Simulation summary

Crystal & Symmetry & Functional & Result \\
\hline
CsGaH4 (cesium gallium hydride) & #62 & GGA-PBEsol & unit cell volume (Z = 4) 434.3 Å³; volume per atom 18.09 Å³ \\
intermetallic MgCu3 & #139 & HSE & conventional cell volume 108.2 Å³; number of atoms in the cell 8 \\